Task: estimate the DFT (r2SCAN) result for cubic ZnF2 in Fm-3m, cubic.
Answer: net magnetic moment 0.00 μB per formula unit

Q: What does AM05 give for trigonal Ni2AgRu3 in P3m1, trigonal (remark: another spin order may be lower)?
A: The magnetic moment is 0.61 μB per formula unit.

Task: estimate the DFT (r2SCAN) result for hexagonal InHf3B4 in P-6m2, hexagonal.
Answer: total magnetic moment per formula unit 0.00 μB

Q: What does DFT (PBEsol) give for rhombohedral NiPdV2Si2 in R3m, rhombohedral (remark: another spin order may be lower)?
A: The magnetic moment per formula unit is 1.06 μB.

Task: estimate the DFT (PBEsol) result for rhombohedral Fe9Zr2Hf in R-3m, rhombohedral.
Answer: net moment per formula unit 12.40 μB

Q: What does r2SCAN+U+rVV10 give for MnMoBr6 in R3?
A: The net moment is 7.00 μB/formula unit.

Task: estimate the r2SCAN+rVV10 result for orthorhombic Cr2CoCuTe6 in Imma, orthorhombic (remark: the magnetic order is undecided).
Answer: total spin moment 5.33 μB/formula unit

Q: What does DFT (r2SCAN) give for tetragonal GaAg2GeS4 in I-4, tetragonal?
A: The net magnetic moment is 0.9 μB per formula unit.

Task: estimate the DFT (r2SCAN) result for tetragonal OsFe4 in I4/mmm, tetragonal.
Answer: net magnetic moment 0.00 μB per formula unit

Q: What does r2SCAN+U give for rhombohedral PuAc3Rb3O8 in R-3m, rhombohedral?
A: The net magnetic moment is 4.00 μB per formula unit.

Q: What does r2SCAN+rVV10 give for monoclinic SnBaSeS in P21/c, monoclinic?
A: The total magnetic moment is 0.00 μB per formula unit.

Q: What does DFT (r2SCAN) give for monoclinic PuTl3K2O6 in C2/m, monoclinic?
A: The net magnetic moment is 0.00 μB per formula unit.

Q: What does DFT (r2SCAN) give for monoclinic CaTaO4H in Pc, monoclinic?
A: The magnetic moment per formula unit is 0.00 μB.

Q: What does r2SCAN+U give for monoclinic WMnSr2O6 in P21/c, monoclinic?
A: The magnetic moment is 0.00 μB per formula unit.

Task: estimate the r2SCAN+D4 result for LiCuBrCl in R3m.
Answer: net magnetic moment 0.00 μB per formula unit

Q: What does DFT (r2SCAN) give for monoclinic Zn2BiNa3O6 in C2/m, monoclinic?
A: The total spin moment per formula unit is 0.00 μB.